Simulation summary

r2SCAN+rVV10 run on Ge6NbTe8 [R-3, No. 148] finished: formation energy = -0.01 eV/atom
the Boltzmann equation for a metal (on r2SCAN's electron-phonon coupling, with PBEsol's spin-orbit correction) run on Ir3Zn2Al [P-3m1, No. 164], spin-orbit: if heavy finished: phonon-limited resistivity at 300 K in r2SCAN, with any correction for spin-orbit coupling = 6.08 μΩ cm, phonon-limited resistivity at 300 K along the best direction in r2SCAN, with any correction for spin-orbit coupling = 5.46 μΩ cm, ratio of the highest to the lowest resistivity by direction in r2SCAN, with any correction for spin-orbit coupling = 1.44, mean free path of electrons at 300 K in r2SCAN, with any correction for spin-orbit coupling = 18.0 nm, Drude lifetime of the electrons at 300 K in r2SCAN, with any correction for spin-orbit coupling = 20.0 fs, resistivity at 300 K of a square wire 8 nm wide in r2SCAN, with any correction for spin-orbit coupling = 16.8 μΩ cm
DFT-r2SCAN run on Sr2MgNi3Ge4 [P-4m2, No. 115] finished: unscreened plasma energy of free electrons = 4.43 eV, least unscreened plasma energy over polarisations = 3.34 eV, lowest plasmon = 14.27 eV, plasmonic quality −ε1/ε2 at 633 nm = 0.59, sunlight absorbed by an opaque piece = 40 %, daylight through a 10 nm film = 45 %
r2SCAN+rVV10 run on Sc4Bi2SbAs [P2/m, No. 10] finished: plasma frequency = 2.41 eV, rms Fermi velocity = 5.81 ×10⁵ m/s, resistivity times mean free path = 51.0 ×10⁻¹⁶ Ω m², lowest plasma frequency = 2.24 eV, highest plasma frequency = 2.64 eV, resistivity times mean free path along best axis = 43.1 ×10⁻¹⁶ Ω m²
DFT-r2SCAN run on BiRuO4 [Cmcm] (remark: without LO-TO splitting) finished: highest zone-center phonon frequency = 814 cm-1
DFT-HSE06 run on Ba3W2O9 [R-3c], interstitial H finished: transition level above valence band (+1/-1) = 3.95 eV, transition level below conduction band (+1/-1) = 1.06 eV
r2SCAN shifted to the HSE06 gap run on K6CuF12 [R-3, No. 148] finished: refractive index at long wavelengths = 1.46, electronic permittivity = 2.12, refractive index at 589 nm = 1.48, birefringence at long wavelengths = 0.017, birefringence at 589 nm = 0.021, Abbe number = 22
vdW-DF-cx run on α-quartz germanium(IV) oxide finished: theoretical band gap = 3.41 eV; vs experiment: band gap 6.6 eV (hexagonal, quartz type)
r2SCAN+U run on ZrTi2O5 [P2/c, No. 13] finished: formation energy = -3.37 eV/atom
a learned potential run on amorphous Si93Ta7 oxide finished: density = 2.555 g/cm³, number density = 65.429 atoms/nm³, mean coordination of the cations = 4.070
DFT-HSE06 run on alpha-aluminum(III) oxide, Ca atom occupying an Al lattice site next to a Ga atom occupying an Al lattice site finished: binding energy (positive if they attract) (Fermi level at the valence band's top) = -0.04 eV, binding energy (positive if they attract) (Fermi level at mid-gap) = 0.02 eV, binding energy (positive if they attract) (between neutral defects) = 0.07 eV
an independent-particle absorption spectrum (r2SCAN, shifted to HSE06's gap) run on Cs4Sb2IBrCl10 [P4/mmm], gap: HSE06, wavelength: 1064, thickness: 500 finished: theoretical height of the onset of absorption above the band gap = 0.20 eV, birefringence at 1064 nm = 0.261
r2SCAN with HSE06 band edges run on MgBeSi2P4 [I-4], interstitial H, in the growth that favours it most finished: formation energy with Fermi level in mid gap = 1.39 eV
r2SCAN+rVV10 run on P63/mmc Zr(10-10) on Pna21 MgGeN2(100) (remark: this method failed a lab check: work of separation) finished: work of separation = 3.75 J/m²
r2SCAN+rVV10 run on NiCo2Se6 [C2/m, No. 12] finished: mean Bader charge (Ni) = 0.47 e, mean Bader charge (Co) = 0.54 e, mean Bader charge (Se) = -0.26 e
DFT-HSE06 run on TbDyNBrCl2 [C2/m, No. 12] (remark: 4f levels left out) finished: theoretical band gap = 2.81 eV
r2SCAN shifted to the HSE06 gap run on CsNa2GaF6 [R3, No. 146] finished: onset of direct absorption at 1 per μm = 8.30 eV, theoretical onset above band gap = 0.24 eV, onset of direct absorption at 10 per μm = 8.93 eV, direct absorption at 589 nm = 0.00 per μm, efficiency of an ideal solar cell 0.5 μm thick by direct absorption = 0.0 %
DFT-HSE06 run on Ca2FeNi3P4 [P-4m2, No. 115] (remark: not the ground state; doubtful: the cell isn't fully relaxed) finished: net magnetic moment = 0.39 μB/atom
DFT-HSE06 run on discandium trisulfide [Fddd, No. 70], Zn atom occupying a Sc lattice site, Wyckoff position 16g (0.12, 0.12, 0.04) finished: transition level above valence band (+1/-1) = 0.48 eV, transition level below conduction band (+1/-1) = 1.51 eV
r2SCAN+U run on Ag2VO(P2O7) [P2_1/c, No. 14] finished: theoretical least direct gap = 2.05 eV
r2SCAN+rVV10 run on film of cubic AuZn(100) on cubic CaS(100) finished: shortest distance across = 2.25 Å, interface dipole = 1.72 eV
v2-sregTM run on CoAg2Cu3Sn6 [P3m1, No. 156] finished: theoretical band gap = 0.00 eV
r2SCAN+U shifted to the HSE06 gap run on Gd4Mo4O11 [Pbam, No. 55] finished: theoretical onset above band gap = 0.03 eV, onset of direct absorption at 10 per μm = 1.22 eV, direct absorption at 589 nm = 9.4 per μm, efficiency of an ideal solar cell 0.5 μm thick by direct absorption = 31.8 %
DFT-r2SCAN run on InGa6Al [P4/mmm] finished: volume = 18.7 Å³/atom
r2SCAN+rVV10 run on film of cubic HfN(100) on CsCl-type NdHg(110) finished: work of separation = 1.92 J/m², shortest distance across = 2.75 Å, contact potential = -1.26 eV
r2SCAN+U run on Sr2CrRuO6 [C2/m, No. 12] finished: mean Bader basin volume (Sr) = 15.2 Å³, mean Bader basin volume (Cr) = 7.2 Å³, mean Bader basin volume (Ru) = 9.5 Å³, mean Bader basin volume (O) = 11.8 Å³
DFT-r2SCAN run on Ba2Ta6O15(SeO3)2 [C2/m, No. 12] finished: static dielectric constant = 26.8
DFT-r2SCAN run on Ti4SnC2Sb [P-6m2, No. 187] finished: states at Fermi level with spin-orbit coupling = 0.52 per eV per atom
r2SCAN+rVV10 run on film of orthorhombic ScSi(001) on L10 MnPt(110), lattice match 2 finished: work of separation = 3.02 J/m², shortest distance across = 2.36 Å, contact potential = -0.911 eV
DFT-HSE06 run on MnRh2Si [Fm-3m, No. 225] (remark: doubtful: it includes the strain energy of another functional's geometry) finished: formation energy = -0.92 eV/atom
DFT (LDA) run on CrB-type strontium monosilicide [Cmcm, No. 63] (remark: doubtful) finished: mean Fermi velocity = 3.712 10⁵ m/s
DFT-HSE06 run on HfNb2Ge, (001) film, about 8 Å thick (on the ordered crystal's own axes), with Zr for the outermost Nb finished: density of states within about 0.2 eV of the Fermi level = 0.747 states/eV per atom